monoclinic AgPaCl6 (space group C2/m, monoclinic) was studied in r²SCAN+rVV10, where its cell volume equals 437.9 Å³, its number of formula units Z equals 2 and its volume per atom equals 27.37 Å³.
Within r²SCAN+U, triclinic Fe3TiO6 (space group P1, triclinic) is found to have a volume of the conventional unit cell of 207.8 Å³ and a number of atoms in the cell of 20.
Within DFT (r2SCAN), monoclinic RbLi2Ga2(BO3)3 (space group P2/c, monoclinic) is found to have a unit cell volume of 396.4 Å³, a number of formula units Z of 2 and a volume per atom of 11.66 Å³.
AgIO4 (space group I41/a) was studied in DFT (r2SCAN), where its conventional cell volume (24 atoms) equals 341.0 Å³.
Within SevenNet-l3i5+D3(BJ) (machine-learned potential), Li2TaNbO6 (space group P4mm) is found to have a volume of the unit cell of 126.8 Å³ and a number of atoms in the cell of 10.
hexagonal NaAg3Al (space group P6/mmm, hexagonal) was studied in DFT (PBE), where its unit-cell volume equals 199.2 Å³ and its number of formula units Z equals 2.
tetragonal MgSnN2 (space group I-42d, tetragonal) was studied in DFT (r2SCAN), where its volume of the unit cell (16 atoms) equals 222.9 Å³.
hexagonal V4C2SnGe (space group P-6m2, hexagonal) was studied in MACE-MPA-0 (machine-learned potential), where its unit-cell volume equals 101.9 Å³, its number of atoms in the cell equals 8 and its volume per atom equals 12.74 Å³.
Within PET-MAD-S 1.6 (machine-learned potential), rhombohedral TaNb6C7 (space group R-3m, rhombohedral) is found to have a volume of the unit cell (hexagonal axes) of 476.1 Å³ and a number of formula units Z of 3.
Within SevenNet-0 (machine-learned potential), orthorhombic Pb2IrO3 (space group Immm, orthorhombic) is found to have a conventional cell volume (12 atoms) of 191.6 Å³.
CaGeF6 (space group R-3) was studied in hybrid DFT (HSE06), where its unit-cell volume (hexagonal axes, 24 atoms) equals 388.6 Å³ and its volume per atom equals 16.19 Å³.
SbS2 (space group C2) was studied in rVV10, where its cell volume (24 atoms) equals 590.6 Å³.